DFT results

CsKReF6 in P-31c, No. 163; r2SCAN; site-projected magnetic moment of Re: 1.49 μB; site-projected magnetic moment of F: 0.07 μB
FeCo3B2 in Fmm2, No. 42; SCAN; electronic density of states near the Fermi level (within about 0.4 eV): 0.529 states/eV per atom; spin polarization ratio near the Fermi energy: -55.21 %; maximum site-projected spin moment: 2.721 μB
KTi2CO2 in P63/mmc; r2SCAN; computed bandgap energy: 0.00 eV
IrAu3Zn4 in P4/mmm, No. 123; r2SCAN; mean ε2 over 800–2500 nm (interband only, no Drude term): 43
CaMn2PN in Cmcm; r2SCAN; average volume per atom: 14.5 Å³/atom
EuCrOsO6 in P-31c, No. 163; r2SCAN; saturation magnetization: 1.13 T; electron spin polarisation at ε_F: 100 %
ordered Ge0.5Si0.5F3 in Fmmm, No. 69; r2SCAN+rVV10 shifted to the HSE06 gap; refractive index n_a at 589 nm: 1.53; refractive index for 589 nm light polarised parallel to the b-axis: 1.48; refractive index along the c axis at 589 nm: 1.46
Ti2Co3Ge2 in R3m, No. 160; r2SCAN; nearest-neighbour Ti–Co distance: 2.40 Å; nearest-neighbour Co–Ge distance: 2.42 Å